Computed values

Calculations on ordered Mg0.75Hg0.25O [Pmn21, no. 31] with r2SCAN yield a vibrational entropy (50 K) of 4.4 J/(mol K), a vibrational entropy (100 K) of 11.4 J/(mol K), a vibrational entropy (200 K) of 26.4 J/(mol K), a vibrational entropy (298 K) of 40.0 J/(mol K), a vibrational entropy (600 K) of 70.2 J/(mol K) and a vibrational entropy (1000 K) of 94.6 J/(mol K).
Calculations on Sr2LaMoO6 [P21/c, no. 14] with r²SCAN+U yield a vibrational entropy (50 K) of 23 J/(mol K), a vibrational entropy (100 K) of 74 J/(mol K), a vibrational entropy (200 K) of 173 J/(mol K), a vibrational entropy (298 K) of 250 J/(mol K), a vibrational entropy (600 K) of 408 J/(mol K) and a vibrational entropy (1000 K) of 531 J/(mol K).